formula, symmetry, system, theory, remark, result, experimental value
ScKGe₂Br₈, P1̄, -, r2SCAN+rVV10 shifted to the HSE06 gap, -, static index of refraction (electronic only) 2.06; optical permittivity ε_opt 4.24; index of refraction n for 589 nm light 2.15; birefringence Δn at long wavelengths 0.137; birefringence Δn at 589 nm 0.184; Abbe number Vd 15, -
"Co-Fe-B amorphous alloy (33 at.% Fe and 15 at.% B, balance Co)", -, -, r2SCAN, a learned potential made the glass, harmonic lattice specific heat CV at 100 K 0.233 J g⁻¹ K⁻¹; harmonic lattice specific heat CV at 150 K 0.325 J g⁻¹ K⁻¹; harmonic lattice specific heat CV at 200 K 0.379 J g⁻¹ K⁻¹; harmonic lattice specific heat CV at 250 K 0.411 J g⁻¹ K⁻¹; harmonic lattice specific heat CV at 300 K 0.432 J g⁻¹ K⁻¹; harmonic lattice specific heat CV at 400 K 0.456 J g⁻¹ K⁻¹, -
MnLi₃NaH₆, R3̄m, -, r2SCAN, -, antiferromagnetic transition temperature 18 K; T_MFA 23 K; θCW -18 K; magnon band width 13 meV; highest magnon speed 5.6 km s⁻¹, -
Ba4Mn3HfO12, R-3m, at 300 K, r2SCAN+U, -, cubic force at classical thermal amplitudes (% of harmonic) 14; percent 4-phonon contribution to τ⁻¹ of heat-carrying phonons 7; coherence contribution to lattice thermal conductivity in percent 6, -
CuZrF6, P-1, at 300 K, r2SCAN, -, median mean free path (MFP) of heat-conducting phonons 6.0 nm; median heat-carrier speed 2.3 km s⁻¹; median heat-carrier lifetime 2.3 ps, -
Cd₃N₂, C2/m, -, PBEsol, -, formation energy 0.54 eV/atom, "Cd3N2 (anti-Tl2O3 type, Ia-3): formation enthalpy = 162 kJ/mol"
Ca₆Ge₂ON, Fm3̄m, -, r2SCAN, -, C_abs/V of a small sphere in water (400–700 nm) 7.0 μm²/μm³; C_abs/V of a small sphere in water (700–1350 nm) 11 μm²/μm³, -
LaBS₃, Pna2₁, -, r2SCAN, -, formation energy -1.56 eV/atom, -
Fr₃Br₂Cl, P3̄m1, -, r2SCAN+rVV10, -, cell volume per atom 48.0 Å^3/atom, -
bilayer ZrSiTe, -, -, r2SCAN+rVV10, -, normal stiffness 38.8 GPa/nm; shear stiffness Ks 38.2 GPa/nm; vertical distance between the layers' facing surface atoms 2.96 Å, -
amorphous Al2SiO5, -, "Ge on Al's site, mean over sites", r2SCAN, the same calculation in HSE06 failed its lab check; a learned potential made the glass, transition level ε(+1/0) measured from the VBM 2.76 eV; transition level ε(0/−1) measured from the VBM 2.38 eV; transition level ε(+1/−1) measured from the VBM 2.57 eV, -
InMg₃Sc₄, R3̄m, -, r2SCAN, -, C_abs/V of a small sphere in water (400–700 nm) 23 μm²/μm³; C_abs/V of a small sphere in water (700–1350 nm) 5.6 μm²/μm³, -